crystal, symmetry, theory, atomic volume [Å3/atom]
Zr2PbC, "P6_3/mmc, hexagonal", DFT (r2SCAN), 19
BaPt4Au, P-6m2, PET-OMat-S (machine-learned potential), 20